| crystal | symmetry | method | remark | result |
|---|---|---|---|---|
| PdTiGe | P-62m, No. 189 | DFT-PBEsol | - | unit cell volume (Z = 3) 137.1 Å³ |
| SnIn2ZnN4 | Pm, No. 6 | DFT-r2SCAN | - | unit cell volume (16 atoms) 233.8 Å³ |
| GaAlPt12Hf2 | I4/mmm, No. 139 | DFT-PBEsol | - | unit cell volume 487.7 Å³; number of formula units Z 2 |
| TiEuPrO4 | P-1, No. 2 | r2SCAN+U | - | unit cell volume (Z = 4) 387.2 Å³ |
| SrTa4O11 | P6322 | DFT-r2SCAN | - | unit cell volume (Z = 2) 419.8 Å³ |
| beryllium telluride | Fm-3m, No. 225 | OFR2 | - | unit cell volume (8 atoms) 152.0 Å³ |
| Sn2PtSe6 | R-3, No. 148 | HSE06+D3(BJ) | - | unit cell volume (hexagonal axes) 621.9 Å³; number of formula units Z 3 |
| zirconium disilicide | Cmcm, No. 63 | DFT-PBEsol | - | unit cell volume 195.7 Å³; number of formula units Z 4 |
| AlNaSi3O8 | Pc, No. 7 | DFT-r2SCAN | - | unit cell volume 342.2 Å³; number of atoms in the cell 26; volume per atom 13.16 Å³ |
| Hf6N6TeS2 | P-31m, No. 162 | DFT-r2SCAN | - | unit cell volume 225.2 Å³; number of atoms in the cell 15 |
| OsWHf | Cmcm, No. 63 | DFT-r2SCAN | - | unit cell volume (24 atoms) 416.9 Å³ |
| Ta3Te5 | C2/m, No. 12 | r2SCAN+rVV10 | - | unit cell volume (32 atoms) 852.5 Å³ |
| Mn3AsO8H4 | Pnma, No. 62 | r2SCAN+U | - | unit cell volume (Z = 4) 668.2 Å³ |
| PtNiSi4 | P4/mmm, No. 123 | DFT-PBEsol | - | unit cell volume (6 atoms) 87.15 Å³ |
| spinel Cr2ZnSe4 | - | DFT-r2SCAN | - | unit cell volume (56 atoms) 1169 Å³; volume per atom 20.88 Å³ |
| AlGeO3 | P-31m, No. 162 | DFT-HSE06 | - | unit cell volume (Z = 2) 116.4 Å³; volume per atom 11.64 Å³ |
| Bi3TlCs4 | P21/c, No. 14 | r2SCAN+rVV10 | - | unit cell volume (32 atoms) 1463 Å³; volume per atom 45.71 Å³ |
| CdAg4Sc5 | P4/mmm, No. 123 | MACE-MPA-0 (machine-learned potential) | - | unit cell volume 208.0 Å³; number of atoms in the cell 10; volume per atom 20.80 Å³ |
| AlIn3P4 | I-42m, No. 121 | DFT-r2SCAN | - | unit cell volume 388.6 Å³; number of formula units Z 2; volume per atom 24.29 Å³ |
| Ru4V3Si | P4/mmm, No. 123 | DFT-r2SCAN | - | unit cell volume 105.0 Å³; number of atoms in the cell 8 |
| CaSr2O3 | P-3m1, No. 164 | r2SCAN+D4 | - | unit cell volume 95.41 Å³; number of atoms in the cell 6 |
| Pd7W | I4/mmm, No. 139 | LAK | - | unit cell volume 257.2 Å³; number of atoms in the cell 16 |
| Ge2S3Se | Cm, No. 8 | rVV10 | - | unit cell volume 322.6 Å³; number of formula units Z 2; volume per atom 26.88 Å³ |
| Zn2Na2KF7 | I4/mmm, No. 139 | DFT-r2SCAN | - | unit cell volume (Z = 2) 316.3 Å³ |
| Ca6CuAg3 | P21/m | DFT-r2SCAN | - | unit cell volume (20 atoms) 596.8 Å³ |
| lithium persulfide | P-62m, No. 189 | DFT-PBE | - | unit cell volume (12 atoms) 203.3 Å³ |
| zinc telluride | P6422, No. 181 | DFT-PBEsol | - | unit cell volume 150.9 Å³; number of atoms in the cell 6 |
| α-tungsten monoboride | I41/amd, No. 141 | BEEF-vdW | - | unit cell volume (16 atoms) 167.8 Å³ |
| Sc2Ge2Te5 | P-3m1 | DFT (LDA) | - | unit cell volume 244.2 Å³; number of atoms in the cell 9; volume per atom 27.13 Å³ |
| Mn5Li7O12 | P2/m, No. 10 | DFT-PBEsol | - | unit cell volume (Z = 1) 194.2 Å³ |
| Mg3PbH2 | Cmcm | SevenNet-l3i5 (machine-learned potential) | doubtful: it relaxed to a cell whose proportions differ from the given one's by over 8% | unit cell volume (24 atoms) 400.0 Å³ |
| MoCrO6 | P4/mmm, No. 123 | DFT-PBE | - | unit cell volume (8 atoms) 104.7 Å³ |